- SnAuY (P6₃mc), Va(Sn)⁰, 36-atom cell: PBEsol electronic density of states near the Fermi level (within about 0.4 eV) 0.336 states/eV per atom
- rutile iridium dioxide: SCAN electronic density of states near the Fermi level (within about 0.4 eV) 0.459 states/eV per atom